Simulation summary

Q: What does DFT-r2SCAN give for InAl2GaP3Sb (Pm)?
A: The mean distance from Ga to its 4 nearest neighbours is 2.478 Å and the mean distance from Al to its 4 nearest neighbours is 2.459 Å.

Q: What does DFT-r2SCAN give for In$_{2}$AlGa$_{3}$P$_{6}$ (P1)?
A: The mean distance from Ga to its 4 nearest neighbours is 2.374 Å.